DFT results

PBE+D3(BJ) run on 4H-NbSe2 (space group P-6m2) finished: conventional cell volume = 247.7 Å³, number of formula units Z = 4
DFT (r2SCAN) run on Zr4Pt7Ge6 (space group Im-3m) finished: conventional cell volume = 575.2 Å³, number of formula units Z = 2, volume per atom = 16.92 Å³
DFT (r2SCAN) run on VBC (space group P-6m2) finished: conventional cell volume = 23.24 Å³, number of atoms in the cell = 3, volume per atom = 7.746 Å³
EAM (force field) run on TiPtCu4 (space group F-43m) finished: conventional cell volume = 306.1 Å³, number of atoms in the cell = 24
EAM (force field) run on CoMg2 (space group P-3m1) finished: conventional cell volume = 54.97 Å³, number of atoms in the cell = 3
PET-OMat-S (machine-learned potential) run on LaSbRu2O6 (space group R3) finished: conventional cell volume (hexagonal axes, 30 atoms) = 373.2 Å³
PET-OMAD-S (machine-learned potential) run on Zr3Ti3Ge2P (space group P-62m) finished: conventional cell volume = 154.0 Å³, number of formula units Z = 1
DFT (PBEsol) run on HgMn3Se3Te (space group P3m1) (remark: not the ground state) finished: conventional cell volume = 214.5 Å³, number of atoms in the cell = 8
r2SCAN+D4 run on Co2Al5 (space group P63/mmc) finished: conventional cell volume (28 atoms) = 373.5 Å³
DFT (r2SCAN) run on Fe4Rh3 (space group I4/mmm) finished: conventional cell volume (14 atoms) = 183.1 Å³, volume per atom = 13.08 Å³
DFT (r2SCAN) run on Ca5Ta4O15 (space group P-3m1) finished: conventional cell volume (24 atoms) = 305.3 Å³
r2SCAN+rVV10 run on cinnabar (HgS) finished: conventional cell volume = 142.9 Å³, number of atoms in the cell = 6
DFT (r2SCAN) run on InCr2S4 (space group Fd-3m) finished: conventional cell volume (Z = 8) = 1119 Å³, volume per atom = 19.99 Å³
vdW-DF-cx run on CaInTe2 (space group P-3m1) finished: conventional cell volume (12 atoms) = 369.1 Å³
r2SCAN+rVV10 run on wurtzite-stannite Cu2CdGeS4 (space group Pmn21) finished: conventional cell volume = 312.5 Å³, number of atoms in the cell = 16
DFT (PBE) run on Li4PdCdPb2 (space group R3m) finished: conventional cell volume (hexagonal axes, Z = 3) = 461.5 Å³, volume per atom = 19.23 Å³
DFT-LDA run on AlBN2 (space group Amm2) finished: conventional cell volume (24 atoms) = 242.6 Å³
DFT (r2SCAN) run on Zr3FeCo8 (space group R3m) finished: conventional cell volume (hexagonal axes) = 481.7 Å³, number of formula units Z = 3
DFT (r2SCAN) run on Rb4GeO4 (space group C2/c) finished: conventional cell volume (36 atoms) = 760.0 Å³
PET-OMAD-S (machine-learned potential) run on half-Heusler LiAlSi finished: conventional cell volume (Z = 4) = 205.2 Å³
BLYP run on NbPt2 (space group Immm) finished: conventional cell volume = 102.5 Å³, number of atoms in the cell = 6, volume per atom = 17.09 Å³
EAM (force field) run on Ni8Al (space group I4/mmm) finished: conventional cell volume = 204.3 Å³, number of atoms in the cell = 18, volume per atom = 11.35 Å³
PET-OMAD-S (machine-learned potential) run on Y3TiB8 (space group P6/mmm) finished: conventional cell volume (12 atoms) = 131.6 Å³, volume per atom = 10.97 Å³
r2SCAN+rVV10 run on L12 TaAl3 finished: conventional cell volume (4 atoms) = 62.31 Å³
DFT-LDA run on D019 Mg3Al finished: conventional cell volume = 158.5 Å³, number of formula units Z = 2
MS-PBEl run on vacancy-ordered double perovskite Cs2ZrBr6 finished: conventional cell volume = 1528 Å³, number of formula units Z = 4
DFT (PBEsol) run on Ba2AgSi (space group R3m) finished: conventional cell volume (hexagonal axes) = 466.7 Å³, number of formula units Z = 3
DFT (r2SCAN) run on NbRu4Al3 (space group Pmmm) finished: conventional cell volume = 111.5 Å³, number of atoms in the cell = 8
DFT-LDA run on NbIrCo2 (space group P4/mmm) finished: conventional cell volume (4 atoms) = 49.73 Å³, volume per atom = 12.43 Å³
DFT (r2SCAN) run on Ga2Al2P3Sb (space group R3m) finished: conventional cell volume (hexagonal axes) = 538.4 Å³, number of atoms in the cell = 24, volume per atom = 22.43 Å³
rev-vdW-DF2 run on W3Se4STe (space group Cm) finished: conventional cell volume (Z = 2) = 379.2 Å³
rigid-ion Morse (force field) run on quartz (SiO2) (space group P3221) finished: conventional cell volume = 114.1 Å³, number of atoms in the cell = 9